r2SCAN meta-GGA gives the 99Ru Mössbauer spectrum of NaLaRu2O8 (space group P1) an average isomer shift relative to Ru metal of 0.40 mm/s.

r2SCAN meta-GGA gives the 99Ru Mössbauer spectrum of Nb3Ru3Ir2 (space group Pmmm) an average isomer shift relative to Ru metal of -0.02 mm/s.